Calculated properties

According to r2SCAN, SrCaO2 (space group R-3m) has a √⟨u²⟩ per Cartesian component for Sr at 0 K of 0.038 Å, a √⟨u²⟩ per Cartesian component for Ca at 0 K of 0.046 Å and a √⟨u²⟩ per Cartesian component for O at 0 K of 0.059 Å.
According to r2SCAN, δ′-Ti2N (space group I41/amd) has a √⟨u²⟩ per Cartesian component for Ti at 0 K of 0.040 Å and a √⟨u²⟩ per Cartesian component for N at 0 K of 0.049 Å.